Computed values

Formula; Symmetry; Case; Method; Result
Cu2HfTe3; C2/m; Al_Hf, in the growth that favours it most; r²SCAN with HSE06 band edges; formation energy with Fermi level in mid gap 0.52 eV
Cr2P4O13; P21/c; -; r²SCAN+U; net moment 0.32 μB/atom